Simulation summary

Au₃Sn₂ (space group Fdd2) / r²SCAN / EFG tensor eigenvalue V_zz for Sn: -2.94 ×10²¹ V/m² / quadrupole asymmetry parameter for tin: 0.84
SrCa₂SnBr₈ (space group P2/m) / r²SCAN+rVV10 / EFG tensor eigenvalue V_zz for Sr: -1.08 ×10²¹ V/m² / quadrupole asymmetry parameter for strontium: 0.73 / magnitude of the Sr quadrupole coupling constant: 7.96 MHz / max. NQR freq. (Sr): 1.27 MHz / EFG tensor eigenvalue V_zz for Ca: -0.67 ×10²¹ V/m² / quadrupole asymmetry parameter for calcium: 0.94
K₂VPN₄ (space group I4̄) / r²SCAN / EFG tensor eigenvalue V_zz for N: 2.35 ×10²¹ V/m² / quadrupole asymmetry parameter for nitrogen: 0.23 / magnitude of the N quadrupole coupling constant: 1.16 MHz / max. NQR freq. (N): 0.936 MHz
BaSrGe₄ (space group Immm) / r²SCAN / EFG tensor eigenvalue V_zz for Ba: 2.44 ×10²¹ V/m² / quadrupole asymmetry parameter for barium: 0.50 / magnitude of the Ba quadrupole coupling constant: 13.9 MHz / max. NQR freq. (Ba): 7.26 MHz / EFG tensor eigenvalue V_zz for Sr: -3.05 ×10²¹ V/m² / quadrupole asymmetry parameter for strontium: 0.92
RbUO₃Cl (space group P2₁/m) / r²SCAN / EFG tensor eigenvalue V_zz for Rb: 2.42 ×10²¹ V/m² / quadrupole asymmetry parameter for rubidium: 0.82 / magnitude of the Rb quadrupole coupling constant: 7.81 MHz / max. NQR freq. (Rb): 4.32 MHz / EFG tensor eigenvalue V_zz for U: 61.5 ×10²¹ V/m² / quadrupole asymmetry parameter for uranium: 0.89
LaCuAl2Si (space group I4mm) / r²SCAN / EFG tensor eigenvalue V_zz for La: 6.56 ×10²¹ V/m² / quadrupole asymmetry parameter for lanthanum: 0.00 / magnitude of the La quadrupole coupling constant: 32.7 MHz / max. NQR freq. (La): 7.00 MHz / EFG tensor eigenvalue V_zz for Cu: 0.72 ×10²¹ V/m² / quadrupole asymmetry parameter for copper: 0.00
KLaSe₄ (space group P4/nbm) / r²SCAN+rVV10 / EFG tensor eigenvalue V_zz for K: -0.59 ×10²¹ V/m² / quadrupole asymmetry parameter for potassium: 0.00 / magnitude of the K quadrupole coupling constant: 0.868 MHz / max. NQR freq. (K): 0.434 MHz / EFG tensor eigenvalue V_zz for La: 1.42 ×10²¹ V/m² / quadrupole asymmetry parameter for lanthanum: 0.00
PbCrOsO₆ (space group P312) / r²SCAN / EFG tensor eigenvalue V_zz for O: 4.49 ×10²¹ V/m² / quadrupole asymmetry parameter for oxygen: 0.82 / magnitude of the O quadrupole coupling constant: 2.78 MHz / max. NQR freq. (O): 0.758 MHz
Sr₂CuAgP₂ (space group P6̄m2) / r²SCAN / EFG tensor eigenvalue V_zz for Sr: -1.51 ×10²¹ V/m² / quadrupole asymmetry parameter for strontium: 0.00 / magnitude of the Sr quadrupole coupling constant: 11.1 MHz / max. NQR freq. (Sr): 1.85 MHz / EFG tensor eigenvalue V_zz for Cu: 9.95 ×10²¹ V/m² / quadrupole asymmetry parameter for copper: 0.00
Ni₁₂Zn₃Ga (space group P4/mmm) / r²SCAN / EFG tensor eigenvalue V_zz for Ga: -0.32 ×10²¹ V/m² / quadrupole asymmetry parameter for gallium: 0.00 / magnitude of the Ga quadrupole coupling constant: 1.33 MHz / max. NQR freq. (Ga): 0.667 MHz
KDy(C2O4)(SO4)·H2O (space group P21/c) / r²SCAN+rVV10 / EFG tensor eigenvalue V_zz for K: -1.71 ×10²¹ V/m² / quadrupole asymmetry parameter for potassium: 0.28 / magnitude of the K quadrupole coupling constant: 2.49 MHz / max. NQR freq. (K): 1.26 MHz / EFG tensor eigenvalue V_zz for S: -1.45 ×10²¹ V/m² / quadrupole asymmetry parameter for sulfur: 0.72
CuMgGe₂O₆ (space group C2/c) / r²SCAN+U / EFG tensor eigenvalue V_zz for Cu: 20.5 ×10²¹ V/m² / quadrupole asymmetry parameter for copper: 0.02 / magnitude of the Cu quadrupole coupling constant: 109 MHz / max. NQR freq. (Cu): 54.5 MHz / EFG tensor eigenvalue V_zz for Mg: -0.87 ×10²¹ V/m² / quadrupole asymmetry parameter for magnesium: 0.65
CaCu₂F₆ (space group I4/mmm) / r²SCAN+U / EFG tensor eigenvalue V_zz for Ca: 1.46 ×10²¹ V/m² / quadrupole asymmetry parameter for calcium: 0.01 / magnitude of the Ca quadrupole coupling constant: 1.44 MHz / max. NQR freq. (Ca): 0.308 MHz / EFG tensor eigenvalue V_zz for Cu: 21.2 ×10²¹ V/m² / quadrupole asymmetry parameter for copper: 0.01
TlPO4 (space group Cmcm) / r²SCAN / EFG tensor eigenvalue V_zz for Tl: -23.4 ×10²¹ V/m² / quadrupole asymmetry parameter for thallium: 0.54 / EFG tensor eigenvalue V_zz for P: -1.18 ×10²¹ V/m² / quadrupole asymmetry parameter for phosphorus: 0.28
CsNiScF₆ (space group Imma) / r²SCAN+U / EFG tensor eigenvalue V_zz for Cs: -1.50 ×10²¹ V/m² / quadrupole asymmetry parameter for cesium: 0.82 / magnitude of the Cs quadrupole coupling constant: 0.125 MHz / max. NQR freq. (Cs): 0.025 MHz / EFG tensor eigenvalue V_zz for Ni: -3.48 ×10²¹ V/m² / quadrupole asymmetry parameter for nickel: 0.05
K2La2SnS6 (space group C2/m) / r²SCAN+rVV10 / EFG tensor eigenvalue V_zz for K: -1.73 ×10²¹ V/m² / quadrupole asymmetry parameter for potassium: 0.13 / magnitude of the K quadrupole coupling constant: 2.52 MHz / max. NQR freq. (K): 1.27 MHz / EFG tensor eigenvalue V_zz for La: 7.97 ×10²¹ V/m² / quadrupole asymmetry parameter for lanthanum: 0.21